Simulation summary

At the SG4 level, hexagonal GaCu2Zr (P63/mmc, hexagonal) shows an electronic DOS in a window of about ±0.2 eV centered on the Fermi energy of 0.447 states/eV per atom.

According to r2SCAN+U, rhombohedral RhFeNi2O6 (R3, rhombohedral) (600 K) has a cubic anharmonic force as a percentage of the harmonic force at classical thermal displacements of 22, a percentage of the inverse lifetime of heat-carrying phonons due to four-phonon collisions of 6 and a tunnelling contribution as a percentage of thermal conductivity of 8.

According to r2SCAN+rVV10, monoclinic CrTl3Sb2Se6 (C2/m, monoclinic) has a site-projected magnetic moment of Cr of 2.92 μB.

According to r2SCAN+rVV10, CaNiGa2 (Cmcm) has a second-largest principal plasma energy ħω_p as a fraction of the largest of 0.90, a flat-surface solar absorptance of 40 %, a visible light transmittance of a film 10 nm thick of 36 %, a −ε1/ε2 at 633 nm of 0.32, a reflectance R at λ = 633 nm of 55 % and a difference in reflectivity between polarization directions at a wavelength of 633 nm of 5 points.

At the DFT-r2SCAN level, rhombohedral Pb3SnSe2Te2 (R3m, rhombohedral) (remark: doubtful: it includes the strain energy of another functional's geometry) shows a formation energy of -0.52 eV per atom.

At the r2SCAN + SOC level, valence-band holes in monoclinic C4H5AgN2 (P21/c, monoclinic) shows a peak τ-scaled power factor σS²/τ at 300 K of 9.4 ×10¹⁰ W/(m K² s), a peak τ-scaled power factor σS²/τ at 600 K of 13 ×10¹⁰ W/(m K² s) and a peak τ-scaled power factor σS²/τ at 900 K of 13 ×10¹⁰ W/(m K² s).

At the DFT-r2SCAN level, Ni2Ag2SnSb (P4mm) (remark: doubtful) shows an electronic DOS in a window of about ±0.2 eV centered on the Fermi energy of 0.424 states/eV per atom.

According to DFT-r2SCAN, tetragonal SiSe2 (I-42d, tetragonal) (+3.6% equibiaxial strain in (001)) has a frequency of the lowest Γ-point optical mode (negative values denote imaginary frequencies) of 68.86 cm-1, a Tr(κL)/3 at 300 K of 7.034 W/m-K, a phonon thermal conductivity perpendicular to the c-axis at 300 K of 6.896 W/m-K, a c-axis phonon thermal conductivity κph at T = 300 K of 7.308 W/m-K and a direction-averaged lattice contribution to the thermal conductivity at 300 K with every element isotopically pure of 7.367 W/m-K.

According to DFT-r2SCAN, FeOTe (Cmmm) has a Néel temperature TN of 383 K, a MFA critical temperature Tc of 562 K, a magnon bandwidth W of 88 meV, a highest magnon speed of 40 km s⁻¹ and a spin-wave velocity along the slowest direction of 22 km s⁻¹.

At the r2SCAN+rVV10 level, monoclinic ZrCe2Na3Se6 (C2/m, monoclinic) shows an electron effective mass mn* (density of states) of 1.3 m_e, an effective conduction band density of states (300 K) of 3.9e+19 per cm³, an energy of the next same-spin conduction band above the lowest conduction band of 0.17 eV, a mh* of 4.5 m_e, a density of states effective mass of holes of 9.2 m_e and an effective density of states in the valence band at 300 K of 7e+20 per cm³.

According to DFT-r2SCAN, orthorhombic In4IrSr (Pmma, orthorhombic) has a volume per atom of 24.2 A^3/atom.

According to DFT-HSE06, wurtzite GaAs has a calculated band gap of 1.34 eV. In experiments on GaAs (phase not stated), the band gap is 1.42 eV (298 K, direct, intrinsic).

According to r2SCAN+rVV10, triclinic C14H24AuKN2O6S2 (P-1, triclinic) has a ratio of bulk to shear moduli (K/G) of 2.50, a longitudinal speed of sound of 3.06 km s⁻¹, a shear-wave speed cs of 1.56 km s⁻¹, a Debye velocity of 1.75 km s⁻¹, a Debye temperature of 241 K and a minimum lattice thermal conductivity κ_min of 0.73 W/m-K.

At the DFT-r2SCAN level, monoclinic Cu4KAsS4 (P21, monoclinic) shows a bulk modulus B of 47 GPa.

According to DFT-r2SCAN, tetragonal Pd3Ca2GeSi4 (P-4m2, tetragonal) has a ħω_p (intraband, unscreened) of 4.59 eV, a minimum principal-axis bare plasma energy ħω_p,min of 2.91 eV, a lowest plasmon energy ħω_pl of 15.64 eV, a −ε1/ε2 at 633 nm of 0.25, a solar-weighted absorptance of an optically thick sample of 39 % and a T_lum (film thickness 10 nm) of 31 %.

At the HISS level, rhombohedral BiGeTe2 (R-3m, rhombohedral) shows a calculated band gap of 0.00 eV.